Compound	Symmetry	Functional	Calculated bandgap energy [eV]
TlZnRhF<sub>6</sub>	Imma	r2SCAN	1.80